DD-RSH-CAM run on Mg2MnI3Br3 in P1, No. 1 (remark: another spin order may be lower) finished: total spin moment per formula unit = 5.00 μB
r2SCAN meta-GGA run on LaAuTe in Pnma finished: total spin moment per formula unit = 0.00 μB
r2SCAN meta-GGA run on AlV3O6 in R3, No. 146 (remark: not the ground state) finished: total spin moment per formula unit = 6.0 μB
r2SCAN meta-GGA run on BeMoTe in Cmcm finished: total spin moment per formula unit = 0.00 μB